Simulation summary

Calculations on Sc<sub>2</sub>AsS in R-3m, no. 166 (spin-orbit: if heavy) with r2SCAN with the coupling to phonons yield an electronic heat capacity coefficient calculated with r2SCAN, after any correction for spin-orbit interaction of 4.59 mJ/(mol K²).
Calculations on C<sub>8</sub>H<sub>24</sub>Br<sub>3</sub>N<sub>4</sub>O<sub>4</sub>Pd in C2, no. 5 with r2SCAN+rVV10 yield a stiffness coefficient c<sub>46</sub> of -1.0 GPa.
Calculations on CoAsO<sub>4</sub> in C2/m, no. 12 with r2SCAN+U+rVV10 and r2SCAN+U yield a position of the strongest infrared absorption band of 488 cm-1, an intensity of the strongest IR band of 1123 km/mol, a ΣI_IR of 3323 km/mol and a highest infrared-active longitudinal optical mode frequency of 737 cm-1.
Calculations on AlRuFeTa in F-43m, no. 216 with r²SCAN yield a stiffness coefficient c<sub>11</sub> of 444 GPa, a stiffness coefficient c<sub>12</sub> of 148 GPa and a stiffness coefficient c<sub>44</sub> of 148 GPa.
With r²SCAN, we obtain for SnCuGd in P6<sub>3</sub>mc, no. 186 a magnitude of C<sub>Q</sub>(Cu) of 4.28 MHz, a frequency of the uppermost Cu NQR line of 2.14 MHz, a Sn-site V<sub>zz</sub> of 7.79 ×10²¹ V/m² and a η<sub>Q</sub>(Sn) of 0.02.
With r²SCAN, we obtain for Sc3Ru in Immm a reflectance trough wavelength of 630 nm and a R at the reflectance dip of 45 %.
Calculations on PtRb<sub>2</sub>Po<sub>2</sub> in Immm, no. 71 with r2SCAN+rVV10 yield a Rb-site V<sub>zz</sub> of 3.18 ×10²¹ V/m², a η<sub>Q</sub>(Rb) of 0.86, a magnitude of C<sub>Q</sub>(Rb) of 10.3 MHz, a frequency of the uppermost Rb NQR line of 5.73 MHz, a Po-site V<sub>zz</sub> of -75.6 ×10²¹ V/m² and a η<sub>Q</sub>(Po) of 0.15.
With r2SCAN+rVV10, we obtain for AuBaSe<sub>3</sub> in P2<sub>1</sub>/m, no. 11 an interband imaginary permittivity ε″ at 3 eV of 3.9 and an interband imaginary permittivity ε″ at 5 eV of 5.4.
Calculations on C<sub>24</sub>H<sub>46</sub>Cl<sub>2</sub>P<sub>2</sub>Pd in P-1, no. 2 with r2SCAN+rVV10 shifted to the HSE06 gap yield a refractive index extrapolated to infinite wavelength of 1.71, a high-frequency dielectric constant ε<sub>∞</sub> of 2.93, an optical constant n at 589 nm of 1.74, a long-wavelength birefringence of 0.088, a birefringence (λ = 589 nm) of 0.110 and a reciprocal dispersive power of 35.
With r2SCAN+U, we obtain for AlNiZnO<sub>4</sub> in C2/c, no. 15 an average phonon frequency of the Zn atoms of 198 cm-1, an average phonon frequency of the Ni atoms of 316 cm-1, an average phonon frequency of the Al atoms of 414 cm-1 and an average phonon frequency of the O atoms of 498 cm-1.
Calculations on C8H16FeN4Na2O4S2 in P21/c with r2SCAN+rVV10 yield a number of electrons in occupied 3d states per Fe atom of 6.9, an occupied Fe 3d band center relative to the valence band maximum of -1.24 eV, a number of electrons in occupied 2p states per C atom of 3.0, an occupied C 2p band center relative to the valence band maximum of -4.72 eV, a number of electrons in occupied 2p states per O atom of 5.0 and an occupied O 2p band center relative to the valence band maximum of -3.89 eV.
With r2SCAN+rVV10, we obtain for Na<sub>3</sub>GeTe<sub>3</sub> in C2/c, no. 15 a magnetic moment per atom of 0.00 Bohr magnetons per atom.
With r²SCAN, we obtain for Zn<sub>3</sub>Pt<sub>4</sub>Y<sub>2</sub> in Cmce, no. 64 a closest Pt–Zn contact distance of 2.50 Å and a closest Y–Pt contact distance of 2.99 Å.
Calculations on EuTlPS<sub>4</sub> in Pnma, no. 62 with r2SCAN+rVV10 yield a P-site V<sub>zz</sub> of -0.33 ×10²¹ V/m² and a η<sub>Q</sub>(P) of 0.15.
With r²SCAN, we obtain for HfLa<sub>2</sub>O<sub>5</sub> in Pnma, no. 62 (absolute temperature 600 K) a phonon thermal conductivity in the a direction inside one 100 nm grain of 1.6 W m⁻¹ K⁻¹, a lattice thermal conductivity along the b axis within a single 100 nm grain of 3.4 W m⁻¹ K⁻¹ and an intragrain lattice thermal conductivity along c for a grain size of 100 nm of 1.5 W m⁻¹ K⁻¹.
Calculations on K4OIBr in I4mm with r2SCAN+rVV10 yield a formation energy per atom of -1.59 eV atom⁻¹.
Calculations on a (001)-oriented surface of Y<sub>2</sub>Si<sub>4</sub>CN<sub>6</sub> in P2<sub>1</sub>/c, no. 14 (terminated by half a plane of N over N) with r²SCAN yield an E<sub>SS</sub> − E<sub>V</sub> (filled surface states) of 0.50 eV, an E<sub>CBM</sub> − E<sub>SS</sub> (lowest unoccupied surface state) of 0.69 eV and an isotropic part of the surface stress tensor (positive for tension) of 3.2 N/m.
With r2SCAN+U, we obtain for brownmillerite-type Fe<sub>2</sub>Sr<sub>2</sub>O<sub>5</sub> in Ima2, no. 46 a magnetic moment per atom of 0.00 Bohr magnetons per atom.
Calculations on aluminate sodalite Al<sub>6</sub>Sr<sub>4</sub>O<sub>12</sub>Se with r²SCAN yield a number of electrons in occupied 3p states per Al atom of 0.7, an occupied Al 3p band center relative to the valence band maximum of -3.64 eV, a number of electrons in occupied 2p states per O atom of 5.3, an occupied O 2p band center relative to the valence band maximum of -2.72 eV, a number of electrons in occupied 4p states per Se atom of 5.4 and an occupied Se 4p band center relative to the valence band maximum of -0.04 eV.
Calculations on 4H-tin disulfide (under 4 GPa pressure) with r2SCAN+D3(BJ) yield a relative volume variation of -9.049 %.
With rVV10, we obtain for Mn substituting for Hg in montroydite (HgO) in Pnma (1 in 16) a substitution energy of -2.19 eV.
With r²SCAN, we obtain for AgMnSc<sub>2</sub> in P4/mmm, no. 123 an interband imaginary permittivity ε″ at 0.5 eV of 39, an interband imaginary permittivity ε″ at 0.75 eV of 18, an interband imaginary permittivity ε″ at 1 eV of 16, an interband imaginary permittivity ε″ at 1.25 eV of 12, an interband imaginary permittivity ε″ at 1.5 eV of 13 and an interband imaginary permittivity ε″ at 2 eV of 9.7.
With r²SCAN, we obtain for InAgCaSr in F-43m, no. 216 a volume-normalised absorption cross-section of a small spherical particle in water over 400–700 nm of 29 μm²/μm³ and a volume-normalised absorption cross-section of a small spherical particle in water over 700–1350 nm of 12 μm²/μm³.
Calculations on Fe<sub>2</sub>KSe<sub>3</sub> in Cmcm, no. 63 with r²SCAN (remark: without LO-TO splitting) yield a maximum zone-center phonon frequency (no LO-TO splitting) of 313 cm-1.
With r²SCAN, we obtain for a (2-1-16)-oriented surface of NiCoSi<sub>2</sub> in R3, no. 146 (non-spin-polarized) a surface formation energy of 1.55 J m-2.
Calculations on Zn<sub>4</sub>MgSc in F-43m, no. 216 with r²SCAN yield a reflectance (λ = 450 nm) of 57 %, a reflectance (λ = 550 nm) of 66 %, a reflectance (λ = 633 nm) of 75 % and a reflectance (λ = 650 nm) of 75 %.
Calculations on Sc8P3Te4S in R-3m with r²SCAN yield an unscreened intraband plasma energy of 3.16 eV, a minimum unscreened ħω_p over polarizations of 1.89 eV, a lowest plasmon energy of 17.40 eV, a solar absorptivity of the opaque material of 59 %, a T<sub>vis</sub> of a 10 nm film of 46 % and a hyperbolic spectral bandwidth Δ(ħω) of 0.48 eV.
Calculations on La<sub>3</sub>AsO<sub>6</sub> in Cmc2<sub>1</sub>, no. 36 with r²SCAN yield an average Bader volume of La of 19.5 Å^3, an average Bader volume of As of 17.2 Å^3 and an average Bader volume of O of 15.7 Å^3.
Calculations on ordered Zr<sub>0.5</sub>Ti<sub>0.5</sub>Se<sub>3</sub> in Pm, no. 6 with HSE06+D3(BJ) yield a formation energy per atom of -1.11 eV atom⁻¹.
With r²SCAN, we obtain for PtRu in Pmmn, no. 59 a volume-normalised absorption cross-section of a small spherical particle in water over 400–700 nm of 6.2 μm²/μm³ and a volume-normalised absorption cross-section of a small spherical particle in water over 700–1350 nm of 1.3 μm²/μm³.
Calculations on Sc<sub>i</sub> in scandium niobate in Pnc2, no. 30 (defect formation energy minimized over growth conditions) with r2SCAN with HSE06 band edges (remark: further charges may be stable) yield a formation energy at the VBM for charge state +3 of -8.16 eV, a formation energy at the VBM for charge state +2 of -4.35 eV, a formation energy at the VBM for charge state +1 of -0.26 eV and a formation energy at the VBM for charge state 0 of 3.76 eV.
Calculations on dilute C<sub>Si</sub> in NiCoSi<sub>4</sub> in P4/mmm, no. 123 with r²SCAN yield an E<sub>sol</sub> at the solubility limit of 4.33 eV.